Computed values

crystal & space group & case & method & remark & result & experimental value \\
\hline
TaS3 & P21/m & - & r²SCAN+rVV10 & - & electron effective mass along [010] 0.44 m0; electron effective mass at 7° from the normal to the bc plane 0.76 m0; effective electron mass at 7° to the c direction 1.9 m0 & - \\
Au5Ge3La2 & Ibam & - & r2SCAN meta-GGA & - & lanthanum 5d density of states at the Fermi energy per eV per lanthanum atom 0.68; lanthanum 4f density of states at the Fermi energy per eV per lanthanum atom 0.098; gold 5d density of states at the Fermi energy per eV per gold atom 0.11; germanium 4s density of states at the Fermi energy per eV per germanium atom 0.035; germanium 4p density of states at the Fermi energy per eV per germanium atom 0.40 & - \\
B3FN2O & Cc & - & r²SCAN+rVV10 & no self-trapped carrier was found & self-trapping energy EST of a hole 0.00 eV & - \\
BiLa6Pt4 & Cmcm & - & r2SCAN meta-GGA & - & formation energy from the elements -1.16 eV atom⁻¹ & - \\
B2H8Mn & I41/acd & - & r2SCAN meta-GGA & - & G 12.8 GPa; modulus of elasticity 33.7 GPa; Poisson coefficient 0.32; ρ 1.59 g/cm^3; bulk modulus B 30.0 GPa; elastic anisotropy index Aᵁ 0.88 & - \\
Hg2S5Zn3 & R3m & - & DFT-LDA & - & computed VBM–CBM gap 0.35 eV & - \\
β-N4Si3 & P63/m & substitutional titanium on the silicon site complexed with substitutional carbon on the silicon site (Ti_Si–C_Si) & r2SCAN meta-GGA & - & binding energy (C_Si⁺ + Ti_Si⁰ → (C_Si–Ti_Si)⁺, energy released on pairing) 0.64 eV; binding energy (C_Si⁰ + Ti_Si⁰ → (C_Si–Ti_Si)⁰, energy released on pairing) 0.32 eV; binding energy (C_Si⁰ + Ti_Si⁻ → (C_Si–Ti_Si)⁻, energy released on pairing) 0.67 eV; binding energy (C_Si⁻ + Ti_Si⁻ → (C_Si–Ti_Si)²⁻, energy released on pairing) 0.88 eV; binding energy (C_Si²⁻ + Ti_Si⁻ → (C_Si–Ti_Si)³⁻, energy released on pairing) -0.03 eV & - \\
cubic perovskite BaMoO3 & Pm-3m & - & r2SCAN meta-GGA & - & ρ 7.01 g/cm^3; signed distance to the hull of all other phases (positive above) -24 meV atom⁻¹; atomization energy per atom 5.88 eV atom⁻¹; total density of states (TDOS) at EF 0.31 per eV per atom & density 7.079 g/cm³ (perovskite type, X-ray cell volume) \\
Ag2BeGeS4 & I-4 & - & r2SCAN meta-GGA & - & incompressibility 71 GPa & - \\
zinc-blende CdTe & F-43m & substitutional indium on the cadmium site complexed with substitutional chlorine on the tellurium site (In_Cd–Cl_Te) & HSE06 hybrid DFT & - & binding energy (Cl_Te⁺ + In_Cd⁺ → (Cl_Te–In_Cd)²⁺, energy released on pairing) -0.43 eV; binding energy (Cl_Te⁺ + In_Cd⁺ + 2 e⁻ → (Cl_Te–In_Cd)⁰, energy released on pairing) 0.63 eV & - \\
GeO8P2Zn & C2/m & - & r2SCAN meta-GGA & - & per-axis rms displacement of Zn atoms from equilibrium at 0 K 0.053 Å; per-axis rms displacement of Ge atoms from equilibrium at 0 K 0.034 Å; per-axis rms displacement of P atoms from equilibrium at 0 K 0.037 Å; per-axis rms displacement of O atoms from equilibrium at 0 K 0.053 Å & - \\
AsIrPd & P4/nmm & - & r2SCAN meta-GGA & - & N(EF) 0.13 per eV per atom & - \\